{"compound": "Mg-Pt-Pd compound MgPtPd4", "space_group": "No. 65", "system": "(010) slab, 5.8 Å thin film", "method": "PBEsol+DMFT", "electronic heat capacity coefficient γ [mJ/(mol K²)]": 14.532}
{"compound": "SSe5V3", "space_group": "No. 8", "method": "PBEsol+DMFT", "electronic heat capacity coefficient γ [mJ/(mol K²)]": 40.383}
{"compound": "TaCo2Al", "space_group": "Fm-3m", "system": "-1% biaxial strain in the (001) plane", "method": "PBEsol+DMFT", "electronic heat capacity coefficient γ [mJ/(mol K²)]": 20.120}
{"compound": "Fe6N (iron nitride)", "space_group": "No. 162", "method": "PBEsol+DMFT", "electronic heat capacity coefficient γ [mJ/(mol K²)]": 105.35}
{"compound": "YScNb2Ge2 (yttrium scandium niobium germanide)", "space_group": "No. 99", "method": "PBEsol+DMFT", "electronic heat capacity coefficient γ [mJ/(mol K²)]": 23.430}
{"compound": "Cr-Rh compound CrRh2", "space_group": "No. 194", "method": "PBEsol+DMFT", "electronic heat capacity coefficient γ [mJ/(mol K²)]": 7.083}
{"compound": "Ru3As (ruthenium arsenide)", "space_group": "No. 223", "system": "same cell size and shape as Fe3As", "method": "PBEsol+DMFT", "electronic heat capacity coefficient γ [mJ/(mol K²)]": 11.436}
{"compound": "Ta2NbC3 (tantalum niobium carbide)", "space_group": "No. 164", "method": "PBEsol+DMFT", "electronic heat capacity coefficient γ [mJ/(mol K²)]": 3.810}